Simulation summary

Within r²SCAN+U, the (311) surface of Ba2NiTeO6 (space group Fm-3m) is found to have a surface energy of 1.16 J/m2. VTe4 (space group P4/nbm) was studied in r²SCAN with spin–orbit coupling, where its orbital moments (spins along c, V) equals -0.025 μB. SiSe (space group C2) was studied in r²SCAN+rVV10, where its calculated band gap equals 0.00 eV. the phi-AgIn₂(110) surface (terminated by 2 In over In) was studied in r2SCAN meta-GGA, where its work function equals 4.16 eV. the LaAsS₃(100) surface (space group Pna2₁) (terminated by S (out of AsS) over As (out of AsS), La, S, S, S, S, La, AsS, AsS and La, from the bulk band edges) was studied in r2SCAN meta-GGA, where its surface ionization energy equals 5.01 eV. BaTaSe3 (space group P63/mmc) was studied in HSE06 hybrid DFT, where its calculated band gap with spin-orbit coupling equals 0.00 eV. An O-on-F substitution (O_{F}) in ZnSnF₆ (space group R3̄) (in the growth regime where the defect forms most readily) was studied in r²SCAN with HSE06 band edges, where its formation energy with Fermi level at valence band top (charge 0) equals 1.96 eV and its formation energy with Fermi level at valence band top (charge -1) equals 5.97 eV. LiGeTaO₅ (space group P2₁/c) was studied in HSE06 hybrid DFT, where its calculated least direct gap equals 5.56 eV. AgMg(110) on Mg-terminated MgB₂(0001) (aluminium diboride structure) was studied in r²SCAN+rVV10, where its work of separation equals 2.02 J/m², its work of adhesion (at most twice the metal's surface energy) equals 2.02 J/m², its contact angle equals 31 degrees and its spacing equals 2.47 Å. Within r²SCAN+rVV10 with HSE06 band edges, R-3c InF3(0001) on R-3 NiTiO3(0001) is found to have a valence offset (film less substrate) of -3.38 eV and a conduction offset (film less substrate) of -1.10 eV. Within DD-PBE0, 4H-ZnS (space group P63mc) (+0.5% biaxial strain in the (11-20) plane) is found to have an onset of strong absorption (10 per μm) of 4.579 eV, a reflectance at 589 nm of 16.62 %, a refractive index at 589 nm of 2.376, an extinction coefficient at 589 nm of 0.000, a refractive index at 193 nm of 3.089 and an extinction coefficient at 193 nm of 1.339. In the lab, unstrained ZnS (β, F-43m) shows a refractive index of 2.4. Within r2SCAN meta-GGA, SrNi₁₂Si₆ (space group R3̄m) is found to have a states at the Fermi level of 0.52 per eV per atom. Within r²SCAN with spin–orbit coupling, electrons in MgSO₄·H₂O (space group C2/c) is found to have a highest power factor over relaxation time (300 K) of 3.0 ×10¹⁰ W/(m K² s), a highest power factor over relaxation time (600 K) of 8.3 ×10¹⁰ W/(m K² s) and a highest power factor over relaxation time (900 K) of 15 ×10¹⁰ W/(m K² s). Within r2SCAN meta-GGA, Ta₂RhAu (space group P4/mmm) is found to have a lattice constant a of 2.813 Å, a lattice constant c of 4.113 Å, a density of 16.88 g/cm³, a mean distance to the nearest neighbour of 2.813 Å, a mean distance from Rh to its 12 nearest neighbours of 2.845 Å and a mean distance from Au to its 12 nearest neighbours of 2.845 Å. Within HSE06 hybrid DFT, an In monovacancy (V_{In}) in SrIn₂O₄ (space group Pnma) (4c lattice site at (0.07, 0.25, 0.39) in reduced coordinates) is found to have a zero phonon line (electron capture at charge -2) of 1.61 eV, a relaxation energy (electron capture at charge -2) of 1.09 eV, a mean phonon energy (electron capture at charge -2) of 47 meV, a lower bound on the Huang Rhys factor (electron capture at charge -2) of 23.3 and a classical barrier to nonradiative capture (electron capture at charge -2) of 0.06 eV. Within r²SCAN with spin–orbit coupling, electrons in Ba2MgAs2 (space group Cmc21) is found to have a highest power factor over relaxation time (300 K) of 4.3 ×10¹⁰ W/(m K² s), a highest power factor over relaxation time (600 K) of 15 ×10¹⁰ W/(m K² s) and a highest power factor over relaxation time (900 K) of 28 ×10¹⁰ W/(m K² s). Ce6Mg23Sb (space group Fm-3m) was studied in r2SCAN meta-GGA, where its formation energy equals -0.17 eV/atom. K4HoAc3S8 (space group R-3m) was studied in r²SCAN+rVV10 shifted to the HSE06 gap (remark: 4f levels left out), where its onset of direct absorption at 1 per μm equals 3.67 eV, its calculated onset above band gap equals 0.20 eV, its onset of direct absorption at 10 per μm equals 3.97 eV, its direct absorption at 589 nm equals 0.00 per μm and its efficiency of an ideal solar cell 0.5 μm thick by direct absorption equals 0.7 %. PdCuSbO (space group P4/nmm) was studied in GGA-PBEsol, where its bulk modulus equals 89 GPa. La3AuGeSe7 (space group P63) was studied in r²SCAN+rVV10, where its rms displacement along one axis at 298 K (La) equals 0.091 Å, its rms displacement along one axis at 298 K (Au) equals 0.109 Å, its rms displacement along one axis at 298 K (Ge) equals 0.091 Å and its rms displacement along one axis at 298 K (Se) equals 0.095 Å. SrMg₂Ir₄Si₄ (space group I4̄2m) (uniaxial strain ∥ [100]: -1%) was studied in r2SCAN meta-GGA, where its density of states within about 0.4 eV of the Fermi level equals 0.369 states/eV per atom, its energy relative to the unstrained cell equals 1.036 meV/atom and its uniaxial stress, positive in tension equals -1.831 GPa. CaPd₄Cu₂ (space group I4/mmm) was studied in r2SCAN meta-GGA, where its interband ε2 (0.5 eV) equals 51, its interband ε2 (0.75 eV) equals 48, its interband ε2 (1 eV) equals 36, its interband ε2 (1.25 eV) equals 23, its interband ε2 (1.5 eV) equals 18 and its interband ε2 (2 eV) equals 15. Within r²SCAN with spin–orbit coupling, Cu₄TiS₄ (space group I4̄2m) is found to have a undoped conductivity over relaxation time (900 K) of 0.00099 ×10¹⁸ per Ω m s. Within HSE06 hybrid DFT, BaS₃ (space group Aea2) is found to have a lowest optical phonon at the zone centre (negative if imaginary) of 40.18 cm⁻¹. Within BEEF-vdW, Sc₃Hf₂TaIr₆ (space group Cmmm) is found to have a density of states within about 0.4 eV of the Fermi level of 0.697 states/eV per atom. A sheet of TeSe2 (space group R-3m) (2 layers) was studied in HSE06+D3, where its calculated smallest direct gap equals 1.222 eV. K₄ZnBi₂ (space group C222₁) was studied in r²SCAN+rVV10, where its density equals 3.81 g/cm³. Al on Zn's site next to interstitial F in InGaZnO4 (space group P2/m) (an ordered alloy) was studied in HSE06 hybrid DFT (remark: the host may rearrange around Al_Zn–F_i(+1)), where its transition level above valence band (+1/0) equals 0.48 eV and its transition level below conduction band (+1/0) equals 2.50 eV. Within r2SCAN meta-GGA, CaPd₄In₆ (space group I4̄2m) is found to have a plasma frequency of 3.63 eV, a rms Fermi velocity of 4.60 ×10⁵ m/s, a resistivity times mean free path of 18.3 ×10⁻¹⁶ Ω m², a lowest plasma frequency of 3.51 eV, a highest plasma frequency of 3.69 eV and a resistivity times mean free path along best axis of 17.7 ×10⁻¹⁶ Ω m². Within DFT-LDA, FrRbNa2OBr2 (space group I4mm) is found to have a volume of 27.3 Å³/atom. Within r²SCAN+U, Ba₂CrHfO₆ (space group I4/mmm) is found to have a calculated least direct gap of 0.30 eV and a calculated band gap with spin-orbit coupling of 0.29 eV. 3R-CuInO₂ was studied in r2SCAN meta-GGA, where its bulk over shear modulus equals 3.55, its longitudinal sound speed equals 5.50 km/s, its transverse sound speed equals 2.49 km/s, its mean sound speed equals 2.80 km/s, its Debye temperature equals 349 K and its minimum lattice thermal conductivity equals 1.0 W/(m K).